Simulation summary

tetragonal AlBaTlF6 (P4/nmm)
functional: DFT (r2SCAN)
formation energy per atom: -3.59 eV per atom

MgZn3Se4 (P3m1)
functional: DFT-PBEsol
lowest optical-branch frequency at the BZ center (negative for an imaginary mode): 37.56 cm^-1
mean electronic dielectric constant ε_∞: 6.659
direction-averaged n(0): 2.580

rhombohedral Bi2Y2Te5Se (R-3m)
functional: hybrid DFT (HSE06)
calculated band gap: 0.75 eV

hexagonal Ac2BaO4 (P63/mmc)
functional: DFT (r2SCAN)
magnetization M: 0.00 Bohr magnetons per atom

Mg3In (P63/mmc)
functional: DFT (r2SCAN)
density: 3.534 g/cm3
average nearest-neighbor distance ⟨d_NN⟩: 3.126 Å
cell parameter a: 6.336 Å
lattice constant c: 5.074 Å
avg. distance from In to its 12 NNs: 3.150 Å

orthorhombic zirconium pentatelluride (ZrTe5) (Cmcm), sheet, 2-layer stack
functional: PBE+D3(BJ)
energy of cleavage: 0.38 J/m²

Ba2Mn2O5 (I4/mmm)
functional: r2SCAN+U
density: 6.09 g/cm3

cubic Zn4Li4PN3 (P-43m)
functional: DFT-PBEsol
bulk elastic modulus: 103 GPa